Computed values

- CaAg2La [#225]: BLYP unit cell volume (16 atoms) 452.5 Å³
- W5Cu [#123]: r²SCAN+SOC unit cell volume (6 atoms) 91.43 Å³, volume per atom 15.24 Å³
- Ti2CrMnO8 [#8]: HSE06 unit cell volume (24 atoms) 269.5 Å³
- Ta3Cr3N [#227]: PBEsol unit cell volume (Z = 16) 1456 Å³
- CuAu-ordered GaAlN2 [#115]: LDA unit cell volume (4 atoms) 42.75 Å³, volume per atom 10.69 Å³
- CaPbTe2 [#166]: PBEsol unit cell volume (hexagonal axes, Z = 3) 391.0 Å³, volume per atom 32.58 Å³
- In4Te2SeS [#160]: PET-OMAD-S+D3(BJ) (machine-learned potential) unit cell volume (hexagonal axes) 700.2 Å³, number of formula units Z 3
- Y2PdAg [#225]: BEEF-vdW unit cell volume (Z = 4) 371.5 Å³, volume per atom 23.22 Å³
- Ag2SiSe3 [#36]: PBEsol unit cell volume 573.9 Å³, number of formula units Z 4
- Hf3Sb [#82]: r²SCAN unit cell volume 710.7 Å³, number of formula units Z 8
- NbB3O7 [#8]: r²SCAN unit cell volume (Z = 4) 406.1 Å³, volume per atom 9.230 Å³
- TlInCl2 [#38]: r²SCAN+rVV10 unit cell volume 230.9 Å³, number of formula units Z 2
- CsCl-type MnAu: RPBE unit cell volume (2 atoms) 34.12 Å³
- PbSnSe2 [#129]: PBEsol unit cell volume (8 atoms) 218.2 Å³
- VRuIr6 [#71]: r²SCAN unit cell volume (Z = 2) 223.2 Å³, volume per atom 13.95 Å³
- K2Zn21Se22 [#6]: r²SCAN+rVV10 unit cell volume (45 atoms) 1030 Å³, volume per atom 22.89 Å³